LaLiZn2Al in Imm2
functional: DFT (PBEsol)
unit cell volume: 196.0 Å³
number of atoms in the cell: 10